Simulation summary

According to r²SCAN+rVV10, At6GdNa3 in C2, no. 5 has a total magnetization per formula unit of 7.0 μB.
According to DFT-r2SCAN, CuGeTi in Pnma, no. 62 has a total magnetization per formula unit of 0.00 μB.
At the PBE+U level, Ni3O7Sb2 in Cmc21, no. 36 shows a total magnetization per formula unit of 0.00 μB.
According to DFT-r2SCAN, Ni7Pd2 in P-31m, no. 162 (remark: another spin order may be lower) has a total magnetization per formula unit of 5.94 μB.
According to r²SCAN+rVV10, Sr4Th3Sn2As8 in R-3m has a total magnetization per formula unit of 0.00 μB.
At the LAK level, F6MoRa in R-3m, no. 166 (remark: another spin order may be lower) shows a total magnetization per formula unit of 2.0 μB.
According to DFT (LDA), FeSn2 in Fmmm has a total magnetization per formula unit of 0.00 μB.
According to DFT-r2SCAN, Fe3Ti5 in P4/mmm, no. 123 has a total magnetization per formula unit of 0.4 μB.
At the DFT-PBEsol level, Y2CoPt3Si4 in P-4m2 (remark: other calculations of this phase find no net moment) shows a total magnetization per formula unit of 0.66 μB.
At the AM05 level, Pt2Si2U in P4/nmm, no. 129 (remark: other calculations of this phase find no net moment) shows a total magnetization per formula unit of 1.96 μB.
According to DFT (LDA), CuMnPtSc in F-43m, no. 216 (remark: another spin order may be lower) has a total magnetization per formula unit of 3.90 μB.
According to DFT-HSE06, LiFeTi2O6 in R3 (remark: not the ground state) has a total magnetization per formula unit of 5.0 μB.
At the DFT-r2SCAN level, AcCo2O6Sr in I-4m2, no. 119 shows a total magnetization per formula unit of 5.0 μB.
According to DFT-r2SCAN, Ta4CN in P-3m1 has a total magnetization per formula unit of 0.00 μB.
At the DFT-r2SCAN level, CGdRh3 in Pm-3m, no. 221 shows a total magnetization per formula unit of 0.00 μB.
According to r²SCAN+rVV10, K2O3S2Ti2 in C2/m, no. 12 has a total magnetization per formula unit of 0.00 μB.
At the DFT-r2SCAN level, In2Ga3O7 in R-3m shows a total magnetization per formula unit of 0.00 μB.
At the DFT-PBE level, Al12Pd12PtV in R-3, no. 148 (remark: another spin order may be lower) shows a total magnetization per formula unit of 2.18 μB.
According to r²SCAN+U, SrNiTeO6 in P312 (remark: the magnetic order is undecided) has a total magnetization per formula unit of 0.00 μB.
According to DFT-r2SCAN, RbPbF3 in R3c has a total magnetization per formula unit of 0.00 μB.
At the r²SCAN+rVV10 level, Nb3Te2 in C2/m, no. 12 shows a total magnetization per formula unit of 0.00 μB.
According to DFT-r2SCAN, Al7N12Sc18 in P-62m, no. 189 has a total magnetization per formula unit of 0.00 μB.
At the DFT-r2SCAN level, ClN3Na2 in R-3m, no. 166 shows a total magnetization per formula unit of 0.00 μB.
At the r²SCAN+U level, AlCoO6Pa in P312, no. 149 shows a total magnetization per formula unit of 0.00 μB.
According to DFT-r2SCAN, O4SnZr in P2/c, no. 13 has a total magnetization per formula unit of 0.00 μB.
According to r²SCAN+U+rVV10, Cl3Mo in R-3c, no. 167 (remark: the magnetic order is undecided) has a total magnetization per formula unit of 3.0 μB.
At the DFT-r2SCAN level, Li3N15Na2 in C2/m, no. 12 shows a total magnetization per formula unit of 0.00 μB.
At the r²SCAN-L level, NiPdPt2 in P4/mmm, no. 123 shows a total magnetization per formula unit of 1.90 μB.
According to r²SCAN+rVV10, C22H36CuN6O12 in P-1 has a total magnetization per formula unit of 1.00 μB.
At the r²SCAN+rVV10 level, Rb4SiS4 in P42/nmc shows a total magnetization per formula unit of 0.00 μB.
According to DFT-HSE06, Co3P in I-4 has a total magnetization per formula unit of 4.05 μB.
According to r²SCAN+rVV10, Br6InNa2Sc in Cmc21, no. 36 has a total magnetization per formula unit of 0.00 μB.